First-principles data

Ga8Ge (Fmmm), (010) surface; DFT-r2SCAN (remark: on (010), next to Ga); adsorption energy ΔE_ads of H2O dissociated into neighboring fragments, calculated with r2SCAN: 0.29 eV